crystal & space group & system & functional & remark & result \\
\hline
SrBaSiS₄ & P2₁/m, no. 11 & - & r2SCAN+rVV10 & - & rms displacement along one axis at 0 K (Ba) 0.042 Å; rms displacement along one axis at 0 K (Sr) 0.048 Å; rms displacement along one axis at 0 K (Si) 0.049 Å; rms displacement along one axis at 0 K (S) 0.058 Å \\
Na₂RbP & Fm3̄m, no. 225 & - & HSE06 & - & calculated band gap 1.7 eV \\
MoTa₂ & Cmcm, no. 63 & - & r2SCAN & - & formation energy -0.2 eV/atom \\
Co₃Mg₂O₈ & P6₃mc, no. 186 & T/K = 300 & r2SCAN+U & - & frequency below which heat is carried in 100 nm grains (50%) 118 cm-1; frequency below which heat is carried in 100 nm grains (90%) 226 cm-1 \\
Bi12SnO20 & I23 & interstitial Bi & r2SCAN with HSE06 band edges & further charges may be stable & transition level above valence band (+3/+1) 2.45 eV \\
TaNbVRh & P4mm & - & r2SCAN & - & electrons per atom (filled shells, Ta 5d) 3.9; band centre from the Fermi level (filled shells, Ta 5d) -2.68 eV; electrons per atom (filled shells, Nb 4d) 4.2; band centre from the Fermi level (filled shells, Nb 4d) -2.52 eV; electrons per atom (filled shells, V 3d) 4.0; band centre from the Fermi level (filled shells, V 3d) -1.57 eV \\
monoclinic double perovskite MnSr₂TeO₆ & - & - & r2SCAN+U & - & energy above hull 0.0 meV/atom; density 5.78 g/cm³; formation energy with spin-orbit coupling -2.412 eV/atom \\
Mn₂CrV & Fm3̄m, no. 225 & - & r2SCAN & - & colour CIELAB (L*) 77; colour CIELAB (a*) -2; colour CIELAB (b*) 3; colour CIELAB (C*) 3 \\
LiCdBr3 & C2/m & - & vdW-DF3-opt1 & - & hole mass (harmonic mean over directions) 0.980 m_e \\
benitoite (TiBaSi₃O₉) & - & - & r2SCAN & without LO-TO splitting & highest zone-center phonon frequency 1135 cm-1 \\
C₂H₄N₈O₂Rb₂ & P2₁/c, no. 14 & - & HSE06 & - & calculated least direct gap 5.69 eV; calculated band gap with spin-orbit coupling 5.34 eV \\
Sr₂OI₂ & Ibam, no. 72 & - & HSE06 & - & calculated band gap 4.3 eV \\